Simulation summary

PBE run on ZrNb3Mo2C3 (P3m1) finished: unit cell volume (Z = 1) = 125.9 Å³, volume per atom = 13.99 Å³
PET-OMat-S (machine-learned potential) run on CsHfTe2 (R3m) finished: cell volume (hexagonal axes) = 418.2 Å³, number of atoms in the cell = 12